## CoFeGe2O6 (C2/c), at 600 K
r2SCAN+U results
a-axis phonon thermal conductivity κ_ph: 3.5 W/(m K)
κ_lat (b axis): 3.4 W/(m K)
lattice part of the thermal conductivity along c: 5.0 W/(m K)

## Mg2HgS3 (Fdd2), Li-for-Hg substitution
r2SCAN with HSE06 band edges results
ε(+/0) − E_v: 0.61 eV
E_c − ε(+/0): 2.14 eV
ε(0/-) − E_v: 0.66 eV
E_c − ε(0/-): 2.09 eV

## LiB13C2 (Imma)
r2SCAN results
remark: without LO-TO splitting
highest-frequency Γ mode without LO–TO splitting: 1675 cm-1

## SrSnSeS (Pmm2)
r2SCAN with spin–orbit coupling results
remark: The undoped crystal's own electrons and holes change the coefficient by 10 μV/K or more up to 10¹⁸ per cm³ at 600 K and up to 10¹⁹ at 900 K, and the second set's often at heavier doping and lower temperature too. Those values hang on the gap, and on giving electrons and holes the same relaxation time. r2SCAN usually makes a gap too narrow. HSE06 gives these bands a gap of 0.47 eV
thermopower of the undoped material at 300 K assuming DOS-proportional scattering: 210 μV/K
thermopower of the undoped material at 600 K assuming DOS-proportional scattering: 66 μV/K
thermopower of the undoped material at 900 K assuming DOS-proportional scattering: 28 μV/K

## BaCu(TeO3)2 (C2/c)
r2SCAN shifted to the HSE06 gap results
long-wavelength index of refraction: 1.86
high-frequency dielectric constant: 3.46
refractive index at a wavelength of 589 nm: 1.90
double refraction at long wavelengths: 0.128
double refraction for 589 nm light: 0.146
Abbe value: 32

## AuAsO4 (C2/c), self-trapped electron polaron
r2SCAN results
E_ST: 0.61 eV
E_c − E_t: 1.40 eV
structural distortion energy ΔE_dist: 0.79 eV
activation energy for hopping: 0.26 eV

## Cu2HgSiSe2S2 (Fmm2), Cu vacancy, in the growth that favours it most
r2SCAN with HSE06 band edges results
defect formation energy ΔH_D,q (q = 0, E_F = E_V): 0.98 eV
defect formation energy ΔH_D,q (q = -1, E_F = E_V): 1.02 eV

## Pt5Ga (C2/m)
r2SCAN results
B_0: 247 GPa

## Ag2WSe4 (I-42m)
r2SCAN+rVV10 results
computed electronic band gap: 1.17 eV

## PdCuAuIn (Pmmm)
r2SCAN results
total DOS at the Fermi energy calculated with SOC: 0.38 per eV per atom

## trirutile-type magnesium bismuthate, conduction-band electrons
r2SCAN with spin–orbit coupling results
remark: The undoped crystal's own electrons and holes change the coefficient by 10 μV/K or more up to 10¹⁸ per cm³ at 300 K, up to 10¹⁹ at 600 K and up to 10¹⁹ at 900 K, and the second set's often at heavier doping and lower temperature too. Those values hang on the gap, and on giving electrons and holes the same relaxation time. r2SCAN usually makes a gap too narrow. HSE06 gives these bands a gap of 1.09 eV
maximum power factor per unit relaxation time (PF/τ) at 300 K: 1.7 ×10¹⁰ W/(m K² s)
maximum power factor per unit relaxation time (PF/τ) at 600 K: 4.4 ×10¹⁰ W/(m K² s)
maximum power factor per unit relaxation time (PF/τ) at 900 K: 7.8 ×10¹⁰ W/(m K² s)

## SrLaRh2N2 (P-4m2)
r2SCAN results
modulus of elasticity in shear: 48.5 GPa
tensile modulus: 128 GPa
Poisson's ratio ν: 0.32
density: 6.99 g/cm3
K: 111 GPa
universal anisotropy index A^U: 2.3

## BS (P-3m1)
r2SCAN+rVV10 and r2SCAN results
average LO phonon energy: 84 meV

## Ba2B6O9(OH)4 (P21)
HSE06+D3 results
formation enthalpy: -2.42 eV/atom

## Dy9Sb5O5 (P4/n)
r2SCAN results
average Bader volume of Dy: 16.7 Å^3
average Bader volume of Sb: 41.7 Å^3
average Bader volume of O: 13.5 Å^3

## Rb3(B12H12)Br (R-3m), holes
r2SCAN with spin–orbit coupling results
S at carrier concentration 1e+18 cm⁻³ and T = 600 K: 766 μV/K
S at carrier concentration 1e+19 cm⁻³ and T = 600 K: 568 μV/K
S at carrier concentration 1e+20 cm⁻³ and T = 600 K: 369 μV/K
S at carrier concentration 1e+21 cm⁻³ and T = 600 K: 170 μV/K

## Pd5Au7 (C2/m)
r2SCAN results
reflectance at 450 nm: 54 %
reflectance at 550 nm: 59 %
reflectance at 633 nm: 62 %
reflectance at 650 nm: 63 %

## Be2GaAlAs2Te2 (Pm)
r2SCAN+rVV10 results
net magnetic moment μ: 0.00 Bohr magnetons per atom

## Ba2AlTiTe5 (Cmc21)
r2SCAN+rVV10 results
local magnetic moment on Ti: 0.95 μ_B

## Pnma MoO3(100) on R-3m KLaS2(10-14)
r2SCAN+rVV10 results
ideal work of separation: 0.403 J m⁻²
d_min (film–substrate): 2.62 Å
interface dipole potential step ΔV: 1.58 eV

## Cs6Na3Cl2 (P4/mbm)
r2SCAN+rVV10 results
volume per atom: 61.0 Å3/atom

## PtAs2 (Pa-3)
r2SCAN with spin–orbit coupling results
remark: The undoped crystal's own electrons and holes change the coefficient by 10 μV/K or more up to 10¹⁹ per cm³ at 600 K and up to 10¹⁹ at 900 K, and the second set's often at heavier doping and lower temperature too. Those values hang on the gap, and on giving electrons and holes the same relaxation time. r2SCAN usually makes a gap too narrow. HSE06 gives these bands a gap of 0.64 eV
thermopower of the undoped material at 300 K assuming DOS-proportional scattering: -560 μV/K
thermopower of the undoped material at 600 K assuming DOS-proportional scattering: -293 μV/K
thermopower of the undoped material at 900 K assuming DOS-proportional scattering: -197 μV/K

## TlPbFeF6 (P3)
r2SCAN+U results
absolute value of the spin moment μ_S at the Fe site (SOC included): 4.06 μ_B

## Y2CoIr4Si3 (P-4m2)
r2SCAN with spin–orbit coupling results
magnetocrystalline anisotropy constant: -1.18 MJ/m³
E_MCA: -1.2 meV per magnetic atom
spin contribution to the magnetization: 0.14 T

## BaRh2In2 (C2/m)
r2SCAN results
modulus of elasticity in shear: 25.7 GPa
tensile modulus: 67.3 GPa
Poisson's ratio ν: 0.31
density: 7.80 g/cm3
K: 54.6 GPa
universal anisotropy index A^U: 0.92

## CaLaSb4 (Cmmm)
r2SCAN+rVV10 results
density of electronic states at ε_F: 0.31 per eV per atom

## NaLa2TaO6 (R3)
PBEsol results
formation enthalpy: -3.10 eV/atom

## Sr3MoO6 (P1)
r2SCAN with spin–orbit coupling results
spin splitting of the valence band: 0.00 meV
spin splitting of the conduction band: 0.00 meV

## Cu2HgSnS4 (Pmn21), conduction-band electrons
HSE06 with spin–orbit coupling results
S at carrier concentration 1e+18 cm⁻³ and T = 600 K: -316 μV/K
S at carrier concentration 1e+19 cm⁻³ and T = 600 K: -144 μV/K
S at carrier concentration 1e+20 cm⁻³ and T = 600 K: -48 μV/K

## RaSrMn2O6 (P63/mmc)
r2SCAN+U results
net magnetic moment μ: 0.00 Bohr magnetons per atom

## Rb5LiNiSi2O8 (C2/c)
r2SCAN+U results
rms displacement u_rms of Ni along [100] at T = 298 K: 0.102 Å
root-mean-square displacement of nickel atoms along b at 298 K: 0.109 Å
rms vibrational amplitude of nickel in the c direction at 298 K: 0.098 Å
rms displacement u_rms of Si along [100] at T = 298 K: 0.102 Å
root-mean-square displacement of silicon atoms along b at 298 K: 0.108 Å
rms vibrational amplitude of silicon in the c direction at 298 K: 0.097 Å

## La2RuGe (P21/m), 99Ru Mössbauer spectroscopy
r2SCAN results
δ_IS (Ru, rel. to Ru metal): -0.12 mm/s
Ru quadrupole coupling constant: -0.80 mm/s
electric field gradient (EFG) V_zz at ruthenium nuclei: -10.3 ×10²¹ V/m²
Ru quadrupolar asymmetry parameter η_Q: 0.68